Calculated properties

According to r²SCAN, Nb₅CrRu₁₀B₄ (P4/m, #83) has an energy above the convex hull of 0.0 meV per atom, an E_coh per atom of 6.64 eV atom⁻¹, a D(EF) of 0.30 per eV per atom, an unrenormalized Sommerfeld coefficient γ0 of 14.4 mJ/(mol K²) and a mass density of 10.03 g/cm³. According to r²SCAN, PdAu₂Zn₇ (P3m1, #156) has an energy above the convex hull of 106 meV per atom, an E_coh per atom of 2.29 eV atom⁻¹, a D(EF) of 0.28 per eV per atom, an unrenormalized Sommerfeld coefficient γ0 of 6.6 mJ/(mol K²), a mass density of 9.90 g/cm³ and a spin-orbit-corrected formation energy per atom of -0.170 eV atom⁻¹. According to r²SCAN, Pr₂Zn₁₇ (R-3m, #166) has an energy above the convex hull of 0.0 meV per atom, a D(EF) of 0.20 per eV per atom, an unrenormalized Sommerfeld coefficient γ0 of 9.1 mJ/(mol K²) and a mass density of 7.61 g/cm³. At the r²SCAN level, MnCoSi₂ (P2₁, #4) shows an energy above the convex hull of 51 meV per atom, an E_coh per atom of 4.69 eV atom⁻¹, a D(EF) of 0.30 per eV per atom, an unrenormalized Sommerfeld coefficient γ0 of 2.84 mJ/(mol K²) and a mass density of 6.35 g/cm³. At the r²SCAN+rVV10 level, PdAlTe₂ (R3m, #160) shows an energy above the convex hull of 83 meV per atom, an E_coh per atom of 3.75 eV atom⁻¹, a D(EF) of 0.41 per eV per atom, an unrenormalized Sommerfeld coefficient γ0 of 3.88 mJ/(mol K²), a mass density of 6.35 g/cm³ and a spin-orbit-corrected formation energy per atom of -0.449 eV atom⁻¹. At the r²SCAN level, Cu3Co3Se8 (R-3m) shows an energy above the convex hull of 23 meV per atom, an E_coh per atom of 3.58 eV atom⁻¹, a D(EF) of 0.48 per eV per atom, an unrenormalized Sommerfeld coefficient γ0 of 16.0 mJ/(mol K²) and a mass density of 6.57 g/cm³. At the r²SCAN level, MgRh₂PdB (P4/mmm, #123) shows an energy above the convex hull of 90 meV per atom, an E_coh per atom of 5.01 eV atom⁻¹, a D(EF) of 0.63 per eV per atom, an unrenormalized Sommerfeld coefficient γ0 of 7.45 mJ/(mol K²) and a mass density of 8.38 g/cm³. According to r²SCAN, Ta₂NiSi (Amm2, #38) has an energy above the convex hull of 87 meV per atom, an E_coh per atom of 6.83 eV atom⁻¹, a D(EF) of 0.69 per eV per atom, an unrenormalized Sommerfeld coefficient γ0 of 6.48 mJ/(mol K²), a mass density of 12.65 g/cm³ and a spin-orbit-corrected formation energy per atom of -0.520 eV atom⁻¹.